Simulation summary

At the r2SCAN+rVV10 level, lithium copper aluminum selenide (LiCuAl2Se4) (space group I-4) shows a unit cell volume of 351.5 Å³ and a number of formula units Z of 2.
At the r2SCAN+U+rVV10 level, magnesium cobalt tungsten chloride (MgCoWCl7) (space group C2/m) shows a cell volume (Z = 4) of 908.0 Å³.
At the r2SCAN level, titanium gallium carbide (TiGa4C4) (space group P-3m1) shows a unit-cell volume (18 atoms) of 212.4 Å³ and a volume per atom of 11.80 Å³.
According to PET-OMAD-S (machine-learned potential), AgMo3 intermetallic (space group P4/mmm) has a cell volume of 62.96 Å³ and a number of formula units Z of 1.
At the r2SCAN level, calcium zinc sulfide (Ca2Zn3S5) (space group R3m) shows a unit-cell volume (hexagonal axes) of 707.1 Å³ and a number of atoms in the cell of 30.
At the PBEsol level, vacancy-ordered double perovskite rubidium hexabromopalladate(IV) shows a unit-cell volume of 1098 Å³ and a number of formula units Z of 4.
According to HSE06, Al2Cu2Te3S (space group C2) has a unit-cell volume of 402.1 Å³, a number of formula units Z of 2 and a volume per atom of 25.13 Å³.
According to r2SCAN, NbTa6W2 (space group Immm) has a unit-cell volume (Z = 2) of 315.8 Å³.
According to MACE-MPA-0 (machine-learned potential), InNaO (space group P4/mmm) has a unit-cell volume of 50.21 Å³ and a number of atoms in the cell of 3.
At the PBE level, tantalum aluminum nitride (TaAlN2) (space group P-3m1) shows a cell volume V of 39.20 Å³ and a number of atoms in the cell of 4.
At the r2SCAN+D3(BJ) level, SnPtTa4Te12 (space group P-1) shows a cell volume of 504.5 Å³, a number of formula units Z of 1 and a volume per atom of 28.03 Å³.
According to SevenNet-0 (machine-learned potential), rutile hafnium(IV) oxide (space group P42/mnm) has a cell volume V of 76.31 Å³, a number of atoms in the cell of 6 and a volume per atom of 12.72 Å³.
According to rev-vdW-DF2, Ge2SbGaSe5 (space group P3m1) has a cell volume (Z = 1) of 211.7 Å³.
According to LDA, Ni3Al4 intermetallic (space group C2/m) has a unit cell volume of 188.7 Å³ and a number of atoms in the cell of 14.
At the r2SCAN level, Mn6Fe3Co2Ni intermetallic (space group Cm) shows a unit cell volume (Z = 4) of 486.9 Å³.
At the PBE level, zinc zirconium hydride (ZnZrH6) (space group R-3m) shows a volume of the unit cell (hexagonal axes) of 167.8 Å³, a number of formula units Z of 3 and a volume per atom of 6.992 Å³.